DFT results

Compound, Symmetry, System, Theory, Remark, Result
Ca₂MgV₂O₈·2H₂O, "P-1, #2", -, r²SCAN, -, electron effective mass mn* (density of states) 5.5 mₑ; CB effective density of states at 300 K 3.3e+20 cm^-3; energy separation to the next conduction band 0.08 eV; hole effective mass mp* 3.6 mₑ; hole DOS effective mass 3.6 mₑ; valence band effective density of states Nv at 300 K 1.7e+20 cm^-3
triiron aluminide (Fe₃Al), "I4/mmm, #139", -1% (001) biaxial strain, EAM (force field), -, volume per atom 12 Å^3/atom
Pd₈PtCu₂, "C2/m, #12", -, r²SCAN, -, mean atoms-in-molecules (AIM) basin volume for Pd 14.9 Å^3; mean atoms-in-molecules (AIM) basin volume for Pt 16.9 Å^3; mean atoms-in-molecules (AIM) basin volume for Cu 10.9 Å^3
zinc blende magnesium telluride(211) surface, -, -, r²SCAN+rVV10, -, E_surf 0.6 J m-2
SrLa5Ag6, Cmmm, -, r²SCAN, -, ratio of absorption cross-section to particle volume for a small sphere suspended in water at wavelengths of 400 to 700 nm 29 μm²/μm³; ratio of absorption cross-section to particle volume for a small sphere suspended in water at wavelengths of 700 to 1350 nm 8.7 μm²/μm³
Hf₃S₂SeTe₃, "R3, #146", "-3% (0001) biaxial strain, out-of-plane dimension fixed", r²SCAN+D3(BJ), without LO-TO splitting, highest optical phonon frequency at Γ 298 1/cm
Al₂SbSe₄, "P4/nnc, #126", -, r²SCAN+rVV10, -, B/G ratio 1.20; longitudinal sound velocity vL 3.59 km/s; shear sound velocity 2.25 km/s; mean sound velocity vm 2.48 km/s; ΘD 248 K; minimum lattice thermal conductivity κ_min 0.51 W m-1 K-1
NdNiSb2, P4/nmm, -, r²SCAN, -, interband contribution to ε2 at 3 eV 10; interband contribution to ε2 at 5 eV 9.1
CaZn₂.₅Pt₂.₅, "P6/mmm, #191", randomly substituted solid solution, r²SCAN, -, mixing enthalpy -263.4 meV per atom; interaction parameter Ω -1.264 eV per shared site; ρ 10.95 g/cm^3; (V − V_Vegard)/V_Vegard -0.6 %
Ca3Cu3(AsO4)4, P21/c, -, r²SCAN+U, -, average Bader charge of Ca 1.67 e; average Bader charge of Cu 1.27 e; average Bader charge of As 2.82 e; average Bader charge of O -1.26 e
MgSbSe₂I(100) surface, "C2/m, #12", film thickness 13.2 Å, HSEsol, -, CBM depth below vacuum 4.5 eV
CsZnSbBr₅Cl, "P1, #1", -, GGA-PBEsol, -, transverse acoustic velocity vT in polycrystalline form 1.118 km/s; Debye temperature derived from elastic moduli 112.4 K
1L-WSi₂N₄/Bi(01-12), -, -, r²SCAN+rVV10, -, work per unit area to rigidly separate the interface 0.294 J m-2; WF of the contact 4.186 eV; vacuum level shift on adding the 2D layer -0.304 eV
Ba4Pd4Te3Se, Imm2, +3% biaxial strain in the (010) plane, HSE, -, volume per atom 29 Å^3/atom
AgAlSeS, "Cc, #9", -, MACE-MPA-0 (machine-learned potential), -, shear modulus (VRH average) 16.99 GPa; Young's modulus E in the Hill approximation 46.15 GPa; ω_max(Γ) of the simulation cell 399.9 1/cm; ν (Hill average) 0.358; vL (polycrystal) 4.214 km/s; transverse acoustic velocity vT in polycrystalline form 1.982 km/s
delta-yttrium sesquisulfide, -, hole transport, HSE06+SOC, -, thermoelectric power at 900 K and a carrier density of 1e+18 cm⁻³ 638 uV/K; thermoelectric power at 900 K and a carrier density of 1e+19 cm⁻³ 440 uV/K; thermoelectric power at 900 K and a carrier density of 1e+20 cm⁻³ 248 uV/K; thermoelectric power at 900 K and a carrier density of 1e+21 cm⁻³ 95 uV/K